DFT results

With r2SCAN meta-GGA, we obtain for Y₂Mo₂C₃ in C2/m a stiffness coefficient c44 of 103 GPa, a stiffness coefficient c55 of 111 GPa, a stiffness coefficient c66 of 112 GPa, a stiffness coefficient c15 of 22.9 GPa, a stiffness coefficient c25 of 3.1 GPa and a stiffness coefficient c35 of 51.2 GPa.

Calculations on BaSO₃ in Pm with r2SCAN meta-GGA yield a stiffness coefficient c11 of 102 GPa, a stiffness coefficient c12 of 48.1 GPa, a stiffness coefficient c13 of 23.4 GPa, a stiffness coefficient c22 of 102 GPa, a stiffness coefficient c23 of 27.5 GPa and a stiffness coefficient c33 of 86.4 GPa.

Calculations on InOF in Fddd with r2SCAN meta-GGA yield a stiffness coefficient c44 of 81.7 GPa, a stiffness coefficient c55 of 45.7 GPa and a stiffness coefficient c66 of 76.4 GPa.

With r2SCAN meta-GGA, we obtain for RhAsP in P2₁/c a stiffness coefficient c46 of -26.3 GPa.

With r2SCAN meta-GGA, we obtain for Ca₂NH in Fd3̄m a stiffness coefficient c11 of 106 GPa, a stiffness coefficient c12 of 35.7 GPa and a stiffness coefficient c44 of 50.9 GPa.

With r2SCAN meta-GGA, we obtain for CuSi in Immm a stiffness coefficient c44 of 37.3 GPa, a stiffness coefficient c55 of 53.2 GPa and a stiffness coefficient c66 of 74.4 GPa.

With r2SCAN meta-GGA, we obtain for V₆PtIn in Pm3̄ a stiffness coefficient c11 of 308 GPa, a stiffness coefficient c12 of 74.3 GPa and a stiffness coefficient c44 of 67.0 GPa.

With r2SCAN meta-GGA, we obtain for Ca₂MnPd₄Ge₃ in P4̄m2 a stiffness coefficient c11 of 125 GPa, a stiffness coefficient c12 of 65.8 GPa, a stiffness coefficient c13 of 95.6 GPa, a stiffness coefficient c33 of 136 GPa, a stiffness coefficient c44 of 35.3 GPa and a stiffness coefficient c66 of 23.9 GPa.

Calculations on MgGeSe₂ in P3̄m1 with r2SCAN meta-GGA yield a stiffness coefficient c11 of 110 GPa, a stiffness coefficient c12 of 39.6 GPa, a stiffness coefficient c13 of 37.4 GPa, a stiffness coefficient c33 of 125 GPa, a stiffness coefficient c44 of 41.8 GPa and a stiffness coefficient c14 of 10.7 GPa.

With r2SCAN meta-GGA, we obtain for NdMo₂SbO₉ in C2/c a stiffness coefficient c46 of 1.1 GPa.

With r2SCAN meta-GGA, we obtain for Mg₈IrCu₂ in C2/m a stiffness coefficient c11 of 86.7 GPa, a stiffness coefficient c12 of 24.5 GPa, a stiffness coefficient c13 of 37.5 GPa, a stiffness coefficient c22 of 107 GPa, a stiffness coefficient c23 of 43.6 GPa and a stiffness coefficient c33 of 118 GPa.

Calculations on AlSnAsO₆ in P3̄1c with r2SCAN meta-GGA yield a stiffness coefficient c11 of 430 GPa, a stiffness coefficient c12 of 149 GPa, a stiffness coefficient c13 of 140 GPa, a stiffness coefficient c33 of 345 GPa, a stiffness coefficient c44 of 145 GPa and a stiffness coefficient c15 of 19.2 GPa.

With r2SCAN meta-GGA, we obtain for Ti₄Rh₅Al in P4/mmm a stiffness coefficient c11 of 293 GPa, a stiffness coefficient c12 of 144 GPa, a stiffness coefficient c13 of 177 GPa, a stiffness coefficient c33 of 273 GPa, a stiffness coefficient c44 of 68.9 GPa and a stiffness coefficient c66 of 66.4 GPa.

Calculations on CsAg₂I₃ in Pnma with r2SCAN+rVV10 yield a stiffness coefficient c11 of 15.3 GPa, a stiffness coefficient c12 of 11.5 GPa, a stiffness coefficient c13 of 10.2 GPa, a stiffness coefficient c22 of 27.0 GPa, a stiffness coefficient c23 of 15.4 GPa and a stiffness coefficient c33 of 19.6 GPa.

With r2SCAN meta-GGA, we obtain for Ca₈Pt₂Cu in Cm a stiffness coefficient c44 of 8.6 GPa, a stiffness coefficient c55 of 11.0 GPa, a stiffness coefficient c66 of 3.7 GPa, a stiffness coefficient c15 of -6.5 GPa, a stiffness coefficient c25 of -0.6 GPa and a stiffness coefficient c35 of 4.0 GPa.

Calculations on NaCSO₃Cl₃·H₂O in P2₁/c with r2SCAN+rVV10 yield a stiffness coefficient c46 of -3.0 GPa.